DFT results

r2SCAN+rVV10 predicts that LiTlZrBr6 (space group P-31c) has a mean Bader charge (Li) of 0.91 e, a mean Bader charge (Tl) of 0.73 e, a mean Bader charge (Zr) of 2.28 e and a mean Bader charge (Br) of -0.65 e. r2SCAN+rVV10 gives MnKPSe₅ (space group C2/m) a mean Bader charge (K) of 0.83 e, a mean Bader charge (Mn) of 1.15 e, a mean Bader charge (P) of 0.49 e and a mean Bader charge (Se) of -0.49 e. r2SCAN+U predicts that Fe₂TeO₆ (space group P4₂/mnm) has a mean Bader charge (Fe) of 2.00 e, a mean Bader charge (Te) of 3.46 e and a mean Bader charge (O) of -1.24 e. r2SCAN+rVV10 predicts that C11H8AgN5O3 (space group P-1) has a mean Bader charge (Ag) of 0.70 e, a mean Bader charge (C) of 0.21 e, a mean Bader charge (O) of -0.58 e, a mean Bader charge (N) of -0.41 e and a mean Bader charge (H) of 0.10 e. r2SCAN+rVV10 gives AuHg3Br (space group R-3m) a mean Bader charge (Au) of -0.17 e, a mean Bader charge (Hg) of 0.24 e and a mean Bader charge (Br) of -0.55 e. DFT-r2SCAN predicts that K₃GdB₂O₆ (space group Pnnm) has a mean Bader charge (K) of 0.85 e, a mean Bader charge (Gd) of 2.21 e, a mean Bader charge (B) of 2.39 e and a mean Bader charge (O) of -1.59 e. DFT-r2SCAN predicts that Sr2AuZn4Ge3 (space group P-4m2) has a mean Bader charge (Sr) of 1.39 e, a mean Bader charge (Au) of -0.92 e, a mean Bader charge (Zn) of 0.12 e and a mean Bader charge (Ge) of -0.78 e. r2SCAN+rVV10 gives Rb2LiTaTe4 (space group Fddd) a mean Bader charge (Rb) of 0.82 e, a mean Bader charge (Li) of 0.86 e, a mean Bader charge (Ta) of 1.41 e and a mean Bader charge (Te) of -0.98 e. r2SCAN+rVV10 predicts that ZrGeCl6 (space group C2/m) has a mean Bader charge (Zr) of 2.43 e, a mean Bader charge (Ge) of 1.24 e and a mean Bader charge (Cl) of -0.61 e. DFT-r2SCAN gives Mg₃La₂Ca₂ (space group Cmmm) a mean Bader charge (Ca) of 0.82 e, a mean Bader charge (La) of 0.63 e and a mean Bader charge (Mg) of -0.97 e. r2SCAN+rVV10 gives Na₃Rb₂CsI₆ (space group C2/m) a mean Bader charge (Cs) of 0.79 e, a mean Bader charge (Rb) of 0.82 e, a mean Bader charge (Na) of 0.87 e and a mean Bader charge (I) of -0.84 e. r2SCAN+rVV10 predicts that GdLaCs₂S₄ (space group P3̄m1) has a mean Bader charge (Cs) of 0.78 e, a mean Bader charge (La) of 1.91 e, a mean Bader charge (Gd) of 1.96 e and a mean Bader charge (S) of -1.36 e.